DFT results

* Nb3Te(100)/ZnGeP2(100) interface: r2SCAN+rVV10 shortest distance across 2.52 Å, interface dipole -0.203 eV
* CaScFe2Si2C in Cm: r2SCAN + SOC magnetic anisotropy constant 0.059 MJ/m³, magnetic anisotropy energy 0.019 meV per magnetic atom
* Zr3Pd4As4 in Pm, electrons: r2SCAN + SOC (remark: The undoped crystal's own electrons and holes change the coefficient by 10 μV/K or more up to 10²¹ per cm³ at 300 K, up to 10²¹ at 600 K and up to 10²¹ at 900 K, and the second set's often at heavier doping and lower temperature too. Those values, of which some even have their sign reversed, hang on the overlap, and on giving electrons and holes the same relaxation time. r2SCAN can close a real gap. HSE06 gives these bands no gap) Seebeck coefficient at 900 K (doping 1e+18 per cm³) 6 μV/K, Seebeck coefficient at 900 K (doping 1e+19 per cm³) 5 μV/K, Seebeck coefficient at 900 K (doping 1e+20 per cm³) 1 μV/K, Seebeck coefficient at 900 K (doping 1e+21 per cm³) -28 μV/K
* Pd4In3Sn3 in P2/m: PET-OMat-S (machine-learned potential) energy relative to the P2/c order -1.952 meV/atom
* C5H6N2S in C2/c: r2SCAN+rVV10 mean Bader charge (C) 0.22 e, mean Bader charge (H) 0.28 e, mean Bader charge (N) -1.32 e, mean Bader charge (S) -0.17 e
* AgAlTeSe in Cc: r2SCAN+rVV10 mean Bader basin volume (Ag) 24.0 Å³, mean Bader basin volume (Al) 7.3 Å³, mean Bader basin volume (Te) 42.5 Å³, mean Bader basin volume (Se) 34.8 Å³
* TbCoSi3 in I4mm: DFT (r2SCAN) nearest neighbours (Co–Si) 2.20 Å, nearest neighbours (Tb–Si) 2.95 Å
* SrCo4In2Ge4 in I-42m: DFT (r2SCAN) electrons per atom (filled shells, Ge 4s) 1.5, band centre from the valence band top (filled shells, Ge 4s) -8.60 eV, electrons per atom (filled shells, Ge 4p) 2.9, band centre from the valence band top (filled shells, Ge 4p) -3.19 eV
* Li2LaAlTe4 in P2/m: PET-MAD-S 1.6 (machine-learned potential) shear modulus (Hill average) 19.28 GPa, Young's modulus (Hill average) 48.79 GPa, Poisson's ratio (Hill average) 0.265, longitudinal speed of sound in a polycrystal 3.454 km/s, transverse speed of sound in a polycrystal 1.952 km/s, elastic Debye temperature 212.1 K
* Hf2AgCu in P4mm: DFT (PBEsol) elastic constant C13 114.3 GPa, elastic constant C33 181.9 GPa, elastic constant C44 79.46 GPa, Drude plasma energy (mean over directions) 4.643 eV, Drude plasma energy (in the basal plane) 4.875 eV, Drude plasma energy (along c) 4.141 eV
* C7H6CuN5 in P2_1: r2SCAN+rVV10 shifted to the HSE06 gap refractive index at long wavelengths 1.83, electronic permittivity 3.35, refractive index at 589 nm 1.90, birefringence at long wavelengths 0.114, birefringence at 589 nm 0.131, Abbe number 15
* ScTaGe in P4/nmm: DFT (r2SCAN) quadrupole coupling size (Ta) 599 MHz, highest NQR line (Ta) 128 MHz, field gradient Vzz (Ge) -2.21 ×10²¹ V/m², field gradient's asymmetry (Ge) 0.00, quadrupole coupling size (Ge) 10.5 MHz, highest NQR line (Ge) 1.74 MHz
* K(111)/GeSb2Te4(0001) interface: r2SCAN+rVV10 shortest distance across 3.47 Å
* Ca5In2P6 in Pbam, at a temperature of 300 K: DFT (r2SCAN) cubic forces at classical thermal displacements percent of harmonic 19, four phonon percent of heat carrying phonons scattering 6, tunnelling percent of conductivity 9
* In3GaTe4I4 in P1: rVV10 formation energy -0.53 eV/atom
* Sr3Si2As4 in C2/c, interstitial H, in the growth that favours it most: r2SCAN+rVV10 with HSE06 band edges formation energy with Fermi level in mid gap 1.29 eV
* LaW2Si2C in P4/mmm: r2SCAN+SOC volume 16.4 Å³/atom
* CsPuVCl6 in P312: hybrid DFT (HSE06) theoretical least direct gap 3.69 eV
* C24H22ClNO3 in P1: r2SCAN+rVV10 shifted to the HSE06 gap onset of direct absorption at 1 per μm 3.60 eV, theoretical onset above band gap 0.03 eV, onset of direct absorption at 10 per μm 3.61 eV, direct absorption at 589 nm 0.00 per μm, efficiency of an ideal solar cell 0.5 μm thick by direct absorption 0.6 %
* Pb0.743Cd0.257Te in Fm-3m, disordered solid solution: r2SCAN+rVV10 (remark: The semilocal gap was 0.16 eV narrower at other k-points than at the end members' valleys, so the gap is too wide by about that) volume 32.4 Å³/atom
* eta2-CuAl, at a temperature of 600 K: DFT (r2SCAN) frequency below which heat is carried (50%) 61 cm-1, frequency below which heat is carried (90%) 140 cm-1
* orthorhombic beryllium silicon nitride in Pna2_1: DFT (r2SCAN) static dielectric constant 8.4
* NbAsO4 in P-1: r2SCAN+rVV10 layer thickness between outermost nuclei 4.13 Å, layer spacing in the crystal 6.35 Å, shortest contact between layers 3.27 Å
* K2NpTa3O12 in R-3m: DFT (r2SCAN) formation energy -2.84 eV/atom
* Gd4O4(BO3)Cl in P2_1/c: r2SCAN shifted to the HSE06 gap refractive index at 589 nm (at 8° from a) 1.88, refractive index at 589 nm (nearly perpendicular to the ab plane) 1.93, refractive index at 589 nm (along b) 1.93
* MgMn2S4 in I41/amd: DFT (r2SCAN) plasma frequency 1.66 eV, rms Fermi velocity 2.72 ×10⁵ m/s, resistivity times mean free path 52.7 ×10⁻¹⁶ Ω m², lowest plasma frequency 1.61 eV, highest plasma frequency 1.69 eV, resistivity times mean free path along best axis 48.8 ×10⁻¹⁶ Ω m²
* Ti5Ir4Cu in P4/mmm: DFT (r2SCAN) wavelength (dip in reflectance) 650 nm, reflectance (dip in reflectance) 39 %
* CdI2-type titanium(IV) telluride, (11-20)-plane biaxial strain: -2%: PBEsol+DMFT largest lasting moment of a d shell in the paramagnet 0.105 μB, largest instantaneous moment of a d shell 1.554 μB, mass enhancement of the quasiparticles 1.152
* HfTiInC in P-6m2: DFT (r2SCAN) states at Fermi level with spin-orbit coupling 0.26 per eV per atom
* SrZr0.75Sn0.25O3/BiScO3 interface, pseudomorphic on BiScO3(001): a dielectric-dependent hybrid + SOC (remark: this method failed a lab check: barrier for electrons) electron barrier from the first layer into the second -1.523 eV
* HfSSe in P6_3mc: rev-vdW-DF2 theoretical smallest direct gap 1.506 eV
* Ba2CN2Br2 in C2/m, (001)-plane biaxial strain: -1.5%: DFT (r2SCAN) lowest optical phonon at the zone centre (negative if imaginary) 60.31 cm⁻¹, mean electronic relative permittivity 3.192, long-wavelength refractive index (mean over directions) 1.787